Task: estimate the rev-vdW-DF2 result for chlorine trifluoride (ClF3) (space group Cmc21).
Answer: total spin moment per formula unit 0.00 μB

Q: What does DFT-LDA give for NiCo3Fe2 (space group P3m1) (remark: another spin order may be lower)?
A: The total spin moment per formula unit is 10.42 μB.

Q: What does r²SCAN+U give for TiVSbO6 (space group P-421m) (remark: the magnetic order is undecided)?
A: The total spin moment per formula unit is 0.00 μB.

Q: What does r²SCAN+rVV10 give for Sn2KBr5 (space group I4/mcm)?
A: The total spin moment per formula unit is 0.00 μB.